Calculated properties

With DFT (PBE), we obtain for ordered Mg0.5Zn0.5SiO3 (space group R3) a volume of the conventional unit cell (hexagonal axes) of 275.9 Å³ and a number of atoms in the cell of 30.
Calculations on HfV2O6 (space group Pbcn) with r²SCAN+U yield a volume of the conventional unit cell (36 atoms) of 363.6 Å³.
With rev-vdW-DF2, we obtain for ordered Cd0.5Hg0.25Zn0.25Te (space group Pm) a volume of the conventional unit cell (8 atoms) of 270.1 Å³.
With SG4, we obtain for SrPtGa2Si (space group Fmm2) a volume of the conventional unit cell of 386.7 Å³ and a number of formula units Z of 4.
With r2SCAN meta-GGA, we obtain for FeCuGa (space group P63/mmc) a volume of the conventional unit cell (Z = 2) of 76.08 Å³.
Calculations on InTaS4 (space group P63/mmc) with r²SCAN+rVV10 yield a volume of the conventional unit cell (12 atoms) of 252.2 Å³.
Calculations on In4AsN3 (space group P-43m) with PET-MAD-S 1.6 (machine-learned potential) yield a volume of the conventional unit cell of 146.6 Å³ and a number of formula units Z of 1.
Calculations on VSb2 (space group I4/mcm) with r2SCAN meta-GGA yield a volume of the conventional unit cell of 256.7 Å³ and a number of atoms in the cell of 12.
With PBE+D3(BJ), we obtain for ordered NbWSe3.5Te0.5 (space group Cm) a volume of the conventional unit cell of 503.4 Å³ and a number of atoms in the cell of 24.
Calculations on Ca3MgF8 (space group Cmmm) with PET-MAD-S 1.6+D3(BJ) (machine-learned potential) yield a volume of the conventional unit cell (Z = 2) of 298.7 Å³.
Calculations on Mo3Fe3N (space group Fd-3m) with DFT (PBE) (remark: not the ground state) yield a volume of the conventional unit cell of 1333 Å³, a number of atoms in the cell of 112 and a volume per atom of 11.90 Å³.
Calculations on HfZrSiO6 (space group P3m1) with DFT (PBEsol) yield a volume of the conventional unit cell of 88.18 Å³, a number of formula units Z of 1 and a volume per atom of 9.798 Å³.